Simulation summary

Crystal	Method	Remark	E − E$_{WZ}$ [meV/atom]
B3 ZnO	SCAN	doubtful: it includes the strain energy of another functional's geometry	8.06